Q: What does r2SCAN give for Er211 [Immm] (remark: another spin order may be lower)?
A: The net magnetic moment is 6.11 μB per formula unit.

Task: estimate the r2SCAN result for GaNiCoTa [P4/nmm] (remark: another spin order may be lower).
Answer: net magnetic moment 1.22 μB per formula unit